Calculated properties

Calculations on tetragonal barium peroxide in I4/mmm with PET-OMat-S (machine-learned potential) yield a unit cell volume of 103.6 Å³ and a number of atoms in the cell of 6. With PET-OMAD-S (machine-learned potential), we obtain for In2AlP3 in I-4m2 a unit cell volume of 283.4 Å³ and a number of atoms in the cell of 12. Calculations on Sr3Y2P4 in Pnnm with DFT (r2SCAN) yield a volume of the unit cell of 518.0 Å³ and a number of atoms in the cell of 18. Calculations on K2ZnSn2Se6 in P4/ncc with DFT (PBE) yield a cell volume V (44 atoms) of 1422 Å³ and a volume per atom of 32.32 Å³. Calculations on Nb8Mn in I4/mmm with PET-OMat-S (machine-learned potential) yield a unit cell volume (18 atoms) of 315.0 Å³. With DFT (r2SCAN), we obtain for In2Ga3Sn2 in P-1 a cell volume V of 170.7 Å³ and a number of atoms in the cell of 7. Calculations on B1 zirconium nitride with DFT (PBE) (remark: doubtful) yield a cell volume V of 97.10 Å³, a number of atoms in the cell of 8 and a volume per atom of 12.14 Å³. Calculations on Sc5In2N7 in C2/m with DFT (PBE) yield a volume of the conventional unit cell of 335.4 Å³ and a number of atoms in the cell of 28. With MACE-MPA-0 (machine-learned potential), we obtain for Ba4Si3GeO12 in P1 a unit-cell volume of 341.3 Å³ and a number of atoms in the cell of 20. With WC, we obtain for HfZrAg2Cu2Al2 in P-4m2 a unit cell volume of 128.6 Å³ and a number of atoms in the cell of 8. With DFT (r2SCAN), we obtain for K8Ni3H12Br2 in Pm-3m a conventional cell volume of 483.2 Å³ and a number of formula units Z of 1. With r2SCAN+rVV10, we obtain for ScAuZn in Cmcm a conventional cell volume (12 atoms) of 212.7 Å³ and a volume per atom of 17.72 Å³. With DFT (r2SCAN), we obtain for Sc2GaAlN4 in P4/mmm a volume of the conventional unit cell of 82.60 Å³, a number of formula units Z of 1 and a volume per atom of 10.33 Å³. Calculations on TiCo in Pm-3m with EAM (force field) (remark: not the ground state) yield a conventional cell volume of 28.36 Å³ and a number of atoms in the cell of 2. Calculations on Li2PbGeS4 in I-4 with SevenNet-0+D3(BJ) (machine-learned potential) yield a cell volume of 367.0 Å³ and a number of atoms in the cell of 16. Calculations on SnOS in P3m1 with vdW-DF yield a unit-cell volume (3 atoms) of 59.99 Å³ and a volume per atom of 20.00 Å³. Calculations on ZnSnGe2O7 in C2 with DFT (PBEsol) yield a volume of the unit cell (Z = 2) of 270.7 Å³. Calculations on monoclinic silver carbonate with DFT (r2SCAN) yield a unit-cell volume of 150.1 Å³ and a number of atoms in the cell of 12. With DFT (r2SCAN), we obtain for TaNbIr6 in Fm-3m a volume of the conventional unit cell of 473.9 Å³ and a number of atoms in the cell of 32. With PET-OMat-S (machine-learned potential), we obtain for ZrNb3Si4 in Pmm2 a unit-cell volume of 133.3 Å³ and a number of atoms in the cell of 8. With DFT (PBEsol), we obtain for HfWCN in P3m1 a cell volume of 44.04 Å³, a number of atoms in the cell of 4 and a volume per atom of 11.01 Å³. With PET-MAD-S 1.6 (machine-learned potential), we obtain for TiTaNbRu3 in P3m1 a volume of the unit cell of 93.03 Å³ and a number of atoms in the cell of 6. Calculations on Ga2O3 (gallium oxide) in Immm with DFT (r2SCAN) yield a volume of the conventional unit cell of 102.2 Å³ and a number of formula units Z of 2. With DFT (r2SCAN), we obtain for NiAl2 in Fm-3m a cell volume V of 179.3 Å³ and a number of formula units Z of 4.